First-principles data

Task: estimate the r2SCAN meta-GGA result for Ni5RhZn6 intermetallic (Cmmm).
Answer: ε′(633 nm) -6.9 and Im(ε) at 633 nm 17